Simulation summary

formula  space group  theory  result
Ba2SiSe3S  P21/m  r²SCAN+rVV10  stiffness coefficient c46 -2.2 GPa
Cs2PdI6  Fm-3m, no. 225  r²SCAN+rVV10  stiffness coefficient c11 21.5 GPa; stiffness coefficient c12 11.8 GPa; stiffness coefficient c44 10.4 GPa
YAg2Zn4  I4/mmm  r2SCAN meta-GGA  stiffness coefficient c11 160 GPa; stiffness coefficient c12 64.6 GPa; stiffness coefficient c13 52.5 GPa; stiffness coefficient c33 189 GPa; stiffness coefficient c44 7.3 GPa; stiffness coefficient c66 38.9 GPa
Ba7Bi4O  C2/m, no. 12  r²SCAN+rVV10  stiffness coefficient c46 -1.4 GPa